1. SrHgSiSe4 (Ama2): r²SCAN total magnetic moment per formula unit 0.00 μB
2. HfV2SSe5 (P3m1): mBEEF (remark: another spin order may be lower) net magnetic moment 2.08 μB/formula unit
3. Co4GaGe3 (R3): r²SCAN magnetic moment 3.06 μB per formula unit
4. Mg3HgTe4 (R3m): r2SCAN+rVV10 total spin moment 0.00 μB/formula unit
5. Fe5Co3PtNi (P4mm): HSEsol (remark: another spin order may be lower) magnetic moment per formula unit 22.92 μB
6. K3Zn7InSn6Sb10 (R3c): HSE magnetic moment 0.00 μB per formula unit
7. Fe6ZnGe (P4/mmm): GAM (remark: another spin order may be lower) net moment 15.56 μB/formula unit
8. KGdO2 (R-3m): WC+U (remark: other calculations of this phase find no net moment) magnetic moment 7.0 μB/formula unit
9. Sr2Au2BiAs (Pmma): r2SCAN+rVV10 magnetic moment per formula unit 0.00 μB
10. LiPaBr4 (C2/m): r2SCAN+rVV10 net moment m per formula unit 2.00 μ_B
11. Sc2HfMn (P4/mmm): WC (remark: another spin order may be lower) net moment 1.62 μB/formula unit
12. La3BiS6 (P21/m): r²SCAN magnetic moment per formula unit 0.00 μB
13. Co3C (R-3c): DFT-LDA (remark: another spin order may be lower) total magnetic moment 2.34 μB per formula unit
14. TbZnSn2 (P4/nmm): r²SCAN (remark: other calculations of this phase find no net moment) net moment per formula unit 6.02 μB
15. Ti3VN4 (Pm-3m): r²SCAN net moment m per formula unit 0.00 μ_B
16. Ti2VO6 (Pnnm): DFT-LDA (remark: other calculations of this phase find no net moment) total spin moment 1.00 μB per formula unit